DFT results

C4H14F6N8S2Si [P-1] was studied in r2SCAN+rVV10 shifted to the HSE06 gap, where its direct-transition absorption onset at α = 1 × 10⁴ cm⁻¹ equals 4.33 eV, its calculated blueshift of the absorption onset from the bandgap equals 0.00 eV, its direct-transition absorption onset at α = 10 × 10⁴ cm⁻¹ equals 4.50 eV, its direct-transition absorption coefficient α(589 nm) equals 0.00 per μm and its ideal solar cell efficiency for a 0.5 μm thick absorber with direct absorption only equals 0.0 %.
Mo substituting for Ti (13-fold site) in ZrTi4Ir [C2/m] (1 in 24) was studied in DFT-PBEsol, where its average DOS within approximately ±0.4 eV of the Fermi level equals 1.177 states/eV per atom.
Within DFT (r2SCAN), La2Au3InAl4 [P-4m2] is found to have a density of states at the Fermi energy including spin-orbit interaction of 0.38 per eV per atom.
Within DFT (r2SCAN), Hf4Ru5Al [P4/mmm] is found to have an absorptive part ε_2 of the interband dielectric function averaged from 800 to 2500 nm of 16.
the AlSb(110)/InGaSb2(112) [zincblende (110)] interface was studied in r2SCAN+rVV10 with dielectric-dependent hybrid r2SCAN band edges (remark: not checked against measurements), where its valence-band edge of AlSb above that of InGaSb2 equals -0.66 eV and its conduction-band edge of AlSb above that of InGaSb2 equals 0.96 eV.
AcSBr [P2_1/c] was studied in r2SCAN+rVV10, where its EFG tensor eigenvalue V_zz for Br equals -7.29 ×10²¹ V/m², its quadrupole asymmetry parameter for bromine equals 0.68, its absolute value of the nuclear quadrupole coupling constant of bromine equals 54.4 MHz and its frequency of the uppermost Br NQR line equals 29.2 MHz.
Cu2MnGe [P4/mmm] was studied in DFT (r2SCAN), where its ρλ figure of merit along the worst transport axis equals 18.0 ×10⁻¹⁶ Ω m².
Within DFT (r2SCAN), Sc3Ru2Ge3 [Cmcm] is found to have a spectral position of the reflectivity minimum of 600 nm and a reflectance R(λ_dip) of 42 %.
Within r2SCAN+U, CrAsO4 [Pnma] is found to have a Cr phonon band center of 310 cm^-1, an As phonon band center of 329 cm^-1 and an O phonon band center of 497 cm^-1.
CaZr4Se8 [R-3m] was studied in r2SCAN+rVV10, where its density of states at the Fermi level equals 0.35 per eV per atom.
A Cl substitutional on O in β-GaAlO3 (on the 4i (0.17, 0, 0.62) site) was studied in r2SCAN with HSE06 band edges (remark: further charges may be stable), where its no. of unpaired e⁻ (charge +1) equals 0.00 and its no. of unpaired e⁻ (charge 0) equals 1.
Na2HgSiS3Se [Cm] was studied in DFT (r2SCAN), where its minimum optical phonon frequency ω_min at the Γ point (imaginary modes negative) equals 48.04 cm^-1, its mean electronic dielectric constant ε_∞ equals 5.179 and its direction-averaged n(0) equals 2.276.
N substituting for O (next to 3 Ga and 1 Ni) in NiGa2O4 [Imma] (1 in 16) was studied in hybrid DFT (HSE06) (remark: not the ground state; doubtful: it includes the strain energy of another functional's geometry), where its energy of substitution equals 4.40 eV.
Within r2SCAN-L, ScCoC [P42/mmc] (spins alternating (001) planes) is found to have a calculated bandgap of 0.00 eV.
Within DFT (r2SCAN), Lu5Ga3 [P63/mcm] is found to have a d_NN(Lu–Ga) of 2.92 angstrom.
VMo [Pm-3m] ((1,1) superlattice) was studied in DFT (r2SCAN), where its mean atomic volume equals 14.3 Å^3/atom.
NiFe3Sb2(PO4)6 [R3] was studied in r2SCAN+U shifted to the HSE06 gap, where its refractive index at 589 nm (E ⊥ c) equals 2.03 and its n_c(589 nm) equals 2.23.
Within r2SCAN shifted to the HSE06 gap, CaAgSeF [P4/nmm] is found to have a static index of refraction (electronic only) of 2.38, an electronic contribution to the dielectric constant of 5.65, a refractive index at 589 nm of 2.65, a Δn (long-wavelength limit) of 0.016, a birefringence (λ = 589 nm) of 0.153 and a direct-transition absorption onset at α = 1 × 10⁴ cm⁻¹ of 2.08 eV.
La4CO3 [P2/c] was studied in DFT (r2SCAN), where its mean atomic volume equals 18.1 Å^3/atom.
Within r2SCAN+rVV10, C14H12CuN2O10 [P-1] is found to have a per-atom electron population of the occupied N(2p) states of 3.4, a normalized first moment of the occupied N 2p projected density of states about the VBM of -5.20 eV, a per-atom electron population of the occupied H(1s) states of 0.5, a normalized first moment of the occupied H 1s projected density of states about the VBM of -6.78 eV, a per-atom electron population of the occupied Cu(3d) states of 9.2 and a normalized first moment of the occupied Cu 3d projected density of states about the VBM of -1.98 eV.
KNaAg2Se2 [P-3m1] was studied in r2SCAN+rVV10, where its d_NN(Ag–Se) equals 2.62 angstrom, its d_NN(Na–Ag) equals 3.07 angstrom and its d_NN(K–Se) equals 3.41 angstrom.
YHfB4 [Pmmm] was studied in DFT (r2SCAN), where its density ρ equals 7.84 g cm⁻³, its energy relative to the most stable decomposition products equals 39 meV/atom, its cohesion energy equals 6.70 eV/atom and its electronic DOS g(E_F) equals 0.19 per eV per atom.
Within r2SCAN+rVV10 with HSE06 band edges, a F substitutional on S in stannite Ag2CdSnS4 (in the growth limit that most favours this defect) is found to have a ΔE_f(q = +1) with the Fermi energy at the VBM of 0.35 eV and a ΔE_f(q = -1) with the Fermi energy at the VBM of 2.41 eV.
Within DFT (r2SCAN), MoCoP [P2_1/m] is found to have a magnetic moment per atom of 0.03 μB per atom.